Within r2SCAN meta-GGA, V4AlC4 (I4/m) is found to have a unit cell volume of 178.4 Å³ and a number of formula units Z of 2.
Within MACE-MPA-0 (machine-learned potential), Ga (#63) is found to have a cell volume of 76.30 Å³, a number of atoms in the cell of 4 and a volume per atom of 19.08 Å³.
Within BEEF-vdW, intermetallic YbCd3 (#194) is found to have a volume of the conventional unit cell (8 atoms) of 205.4 Å³.
Within r2SCAN meta-GGA, intermetallic NaHf4PtPb2 (#140) is found to have a cell volume V of 698.9 Å³, a number of atoms in the cell of 32 and a volume per atom of 21.84 Å³.
Within r2SCAN+rVV10, WC-type ZrTe is found to have a cell volume of 48.12 Å³ and a number of atoms in the cell of 2.
1T-CrTe2 was studied in rVV10, where its volume of the unit cell (3 atoms) equals 79.97 Å³.
calcium zirconium tin oxide (Ca2ZrSnO6) (#123) was studied in revPBE, where its unit-cell volume (10 atoms) equals 141.8 Å³.
Within DFT (PBE), silver nickel fluoride (AgNiF4) (#65) is found to have a volume of the unit cell of 162.6 Å³ and a number of formula units Z of 2.
Ba2ZnSO6 (#225) was studied in MACE-MPA-0 (machine-learned potential), where its conventional cell volume equals 500.7 Å³, its number of formula units Z equals 4 and its volume per atom equals 12.52 Å³.
Within rev-vdW-DF2, CrPCl (#156) is found to have a unit cell volume of 56.77 Å³ and a number of atoms in the cell of 3.
Within r2SCAN meta-GGA, Cs2Cd3Pb (Pmma) is found to have a cell volume of 453.8 Å³, a number of formula units Z of 2 and a volume per atom of 37.82 Å³.
Within DFT (PBEsol), CdHgSe2 (Cm) is found to have a unit cell volume (24 atoms) of 683.8 Å³ and a volume per atom of 28.49 Å³.